Computed values

crystal, symmetry, case, functional, result
Sc2Si, "P6_3/mmc, hexagonal", on the lattice of Sc2Al, DFT-PBEsol, mean NN distance 2.881 angstrom; ⟨d⟩ from the Si site to its 11 NNs 3.056 angstrom
CoWP, Pnma, "(010) surface, 3.7 Å film", DFT-PBEsol, mean NN distance 2.273 angstrom; z_max − z_min of the slab's atomic positions 2.190 angstrom; shortest interatomic contact 2.179 angstrom
sodium bromide, "Fm-3m, cubic", on the lattice of AgBr, DFT-PBEsol, mean NN distance 2.836 angstrom; ⟨d⟩ from the Na site to its 6 NNs 2.836 angstrom
GeBi2Te4, -, "2D form, +0.5% uniaxial strain in its plane, at right angles to a shortest lattice vector", DFT-PBE, mean NN distance 3.041 angstrom; vertical height h between the lowest and highest atoms 11.33 angstrom; d_min(Ge–first shell) 2.861 angstrom; longest Ge bond length in the first coordination shell 2.869 angstrom; in-plane lateral strain -0.140 %
marcasite-type iron diselenide, -, "+2.4% biaxial strain in the (100) plane, other dimensions held", DFT-PBEsol, mean NN distance 2.377 angstrom; d_min(Fe–first shell) 2.377 angstrom; longest Fe bond length in the first coordination shell 2.378 angstrom
cubic antiperovskite AlLa3N, -, on the lattice of La3InN, DFT-PBEsol, mean NN distance 2.742 angstrom; ⟨d⟩ from the Al site to its 12 NNs 3.581 angstrom
InSc2La3N6, "P3m1, trigonal", on the lattice of Y3Sc2InN6, DFT-PBE, mean NN distance 2.330 angstrom; ⟨d⟩ from the La site to its 6 NNs 2.480 angstrom
rock-salt NaCl, Fm-3m, "+1.5% biaxial strain in the (001) plane, other dimensions held", DFT-PBEsol, mean NN distance 2.794 angstrom; d_min(Cl–first shell) 2.794 angstrom; longest Cl bond length in the first coordination shell 2.836 angstrom
Ga2PSb, P3m1, on the lattice of In2PSb, DFT-PBEsol, mean NN distance 2.596 angstrom; ⟨d⟩ from the Ga site to its 4 NNs 2.688 angstrom
CaB6, Pm-3m, on the lattice of YB6, DFT-PBEsol, mean NN distance 1.832 angstrom; ⟨d⟩ from the Ca site to its 24 NNs 2.997 angstrom
Al12Sb3PAs8, "Cm, monoclinic", "+1.5% biaxial strain in the (001) plane, other dimensions held", DFT-PBE, mean NN distance 2.512 angstrom; d_min(P–first shell) 2.425 angstrom; longest P bond length in the first coordination shell 2.478 angstrom
C16 NiZr2, -, on the lattice of Zr2Si, DFT-PBEsol, mean NN distance 2.731 angstrom; ⟨d⟩ from the Ni site to its 10 NNs 2.751 angstrom